DFT results

r2SCAN+rVV10 predicts that monoclinic Tl2B2Se7 in C2/c, monoclinic has a cell volume V of 1122 Å³, a number of formula units Z of 4 and a volume per atom of 25.50 Å³.